Simulation summary

crystal  symmetry  case  functional  result
monoclinic GaSbO$_{4}$  #13  -  MACE-MPA-0 (machine-learned potential)  lowest optical phonon at the zone centre (negative if imaginary) 148.3 cm⁻¹
Ag2CuTaTe4  P-42m  at 1.5 GPa  r2SCAN  lowest optical phonon at the zone centre (negative if imaginary) 37.80 cm⁻¹; mean electronic relative permittivity 7.567; long-wavelength refractive index (mean over directions) 2.751
B19 NbPt  -  sheared by +3.6% between the [010] and [001] axes  PET-OMat-S (machine-learned potential)  lowest optical phonon at the zone centre (negative if imaginary) 80.46 cm⁻¹
rhombohedral SrAg$_{2}$PbCl$_{6}$  #148  uniaxial strain ε = -0.75% along [1$\bar{1}$00]  HSE06  lowest optical phonon at the zone centre (negative if imaginary) 15.92 cm⁻¹
cubic Lu$_{3}$AlC  #221  in the Y$_{3}$AlC lattice  HSE06  lowest optical phonon at the zone centre (negative if imaginary) 83.69 cm⁻¹
monoclinic NaNiO$_{2}$  #14  sheared by +4.5% between the [100] and [010] axes  PBEsol  lowest optical phonon at the zone centre (negative if imaginary) 117.1 cm⁻¹
trigonal Hf$_{2}$CN$_{4}$  #164  -  PBEsol  lowest optical phonon at the zone centre (negative if imaginary) 114.7 cm⁻¹; mean electronic relative permittivity 6.422; long-wavelength refractive index (mean over directions) 2.534; birefringence (extraordinary less ordinary index) 0.384
tetragonal GdGaAl$_{3}$  #107  -  SevenNet-l3i5 (machine-learned potential)  lowest optical phonon at the zone centre (negative if imaginary) 44.68 cm⁻¹